DFT results

When C13H11ClO3S [No. 2] is calculated with r²SCAN+rVV10, the mean Bader basin volume (C) is 10.7 Å³, the mean Bader basin volume (H) is 6.5 Å³, the mean Bader basin volume (O) is 17.2 Å³, the mean Bader basin volume (S) is 5.6 Å³ and the mean Bader basin volume (Cl) is 29.9 Å³. We ran r²SCAN on Cu3PSe4 [P-43m] and found that its mean Bader basin volume (Cu) is 14.8 Å³, its mean Bader basin volume (P) is 17.1 Å³ and its mean Bader basin volume (Se) is 25.7 Å³. When Cu2F5 [No. 15] is calculated with r²SCAN, the mean Bader basin volume (Cu) is 7.8 Å³ and the mean Bader basin volume (F) is 12.4 Å³. When MgO6OsSr2 [No. 87] is calculated with r²SCAN, the mean Bader basin volume (Sr) is 15.7 Å³, the mean Bader basin volume (Mg) is 4.4 Å³, the mean Bader basin volume (Os) is 9.6 Å³ and the mean Bader basin volume (O) is 12.8 Å³. We ran r²SCAN on F7PbY [No. 4] and found that its mean Bader basin volume (Pb) is 12.9 Å³, its mean Bader basin volume (Y) is 11.8 Å³ and its mean Bader basin volume (F) is 15.6 Å³. When Si3Y2Zn2 [No. 63] is calculated with r²SCAN, the mean Bader basin volume (Y) is 15.6 Å³, the mean Bader basin volume (Zn) is 15.8 Å³ and the mean Bader basin volume (Si) is 21.6 Å³. We ran r²SCAN on Bi2La2O7 [No. 227] and found that its mean Bader basin volume (La) is 19.0 Å³, its mean Bader basin volume (Bi) is 15.7 Å³ and its mean Bader basin volume (O) is 15.0 Å³. We ran r²SCAN+U on O4TiV [No. 65] and found that its mean Bader basin volume (Ti) is 6.8 Å³, its mean Bader basin volume (V) is 6.8 Å³ and its mean Bader basin volume (O) is 11.8 Å³. When V4AlC2S [P-6m2] is calculated with r²SCAN, the mean Bader basin volume (V) is 9.3 Å³, the mean Bader basin volume (Al) is 17.7 Å³, the mean Bader basin volume (C) is 10.9 Å³ and the mean Bader basin volume (S) is 15.9 Å³. We ran r²SCAN on Ti2Mn [I4/mmm] and found that its mean Bader basin volume (Ti) is 12.6 Å³ and its mean Bader basin volume (Mn) is 19.0 Å³. When Cu4InTb [No. 216] is calculated with r²SCAN, the mean Bader basin volume (Tb) is 15.8 Å³, the mean Bader basin volume (Cu) is 14.1 Å³ and the mean Bader basin volume (In) is 20.2 Å³. When Ca3Cu8Sn4 [No. 186] is calculated with r²SCAN, the mean Bader basin volume (Ca) is 14.3 Å³, the mean Bader basin volume (Cu) is 15.4 Å³ and the mean Bader basin volume (Sn) is 27.2 Å³. When CePr2Rb3Se6 [No. 12] is calculated with r²SCAN+rVV10, the mean Bader basin volume (Rb) is 28.8 Å³, the mean Bader basin volume (Ce) is 21.6 Å³, the mean Bader basin volume (Pr) is 21.1 Å³ and the mean Bader basin volume (Se) is 40.6 Å³. When KRbTe [No. 62] is calculated with r²SCAN+rVV10, the mean Bader basin volume (Rb) is 33.6 Å³, the mean Bader basin volume (K) is 24.4 Å³ and the mean Bader basin volume (Te) is 68.3 Å³. We ran r²SCAN+rVV10 on TiSnS3 [Pnma] and found that its mean Bader basin volume (Ti) is 8.9 Å³, its mean Bader basin volume (Sn) is 22.4 Å³ and its mean Bader basin volume (S) is 25.3 Å³. When Ru6Sn23Y7 [No. 164] is calculated with r²SCAN, the mean Bader basin volume (Y) is 16.2 Å³, the mean Bader basin volume (Ru) is 21.4 Å³ and the mean Bader basin volume (Sn) is 25.9 Å³.